First-principles data

We ran HISS+SOC on Cu6Sn (No. 166) and found that its density of states N(E) averaged over approximately E_F ± 0.2 eV is 0.209 states/eV per atom.